Computed values

According to r2SCAN meta-GGA, ScMgPd₄Ga₂ intermetallic (space group P4/mmm) has a nearest-neighbour Mg–Pd distance of 2.70 Å, a nearest-neighbour Pd–Ga distance of 2.70 Å and a nearest-neighbour Sc–Pd distance of 2.73 Å.
At the DFT (PBEsol) level, FeCo₂Sn intermetallic (space group P4/mmm) (-1.6% biaxial strain in the (001) plane) shows a D(E) averaged from about 0.2 eV below to about 0.2 eV above E_F of 0.974 states/eV per atom, a ⟨v_F⟩ of 2.336 10⁵ m/s, a spin polarisation in the vicinity of the Fermi level of -60.78 %, a largest single-site spin moment (m_max) of 2.724 μB, an E_strained − E_unstrained of 1.258 meV/atom and an average in-plane normal stress (+ tensile, − compressive) of -0.976 GPa.